Computed values

Compound & Symmetry & Method & Result \\
\hline
Ge1 Si5 W3 & Cm & PBE & unit cell volume (18 atoms) 253.5 Å³ \\
Ga1 N2 Sc1 & C2/m & PBE & unit cell volume 256.4 Å³; number of formula units Z 6 \\
ordered Hf$_{0.25}$Zr$_{0.75}$Sb$_{0.5}$As$_{0.5}$ & P3m1 & r²SCAN+SOC & unit cell volume 177.7 Å³; number of atoms in the cell 8 \\
Ni1 Ta4 & I4/m & PET-OMat-S (machine-learned potential) & unit cell volume (Z = 2) 169.0 Å³ \\
Na2 S1 Se3 Sn1 Zn1 & Cm & r2SCAN & unit cell volume 440.7 Å³; number of atoms in the cell 16 \\
germanium diselenide & P4$_2$/nmc & r²SCAN+rVV10 & unit cell volume (6 atoms) 153.4 Å³ \\
Mg2Cr5C3 & R3m & r2SCAN & unit cell volume (hexagonal axes, Z = 3) 376.2 Å³ \\
HgZnF4 & Cmmm & SevenNet-0 (machine-learned potential) & unit cell volume 176.7 Å³; number of formula units Z 2; volume per atom 14.72 Å³ \\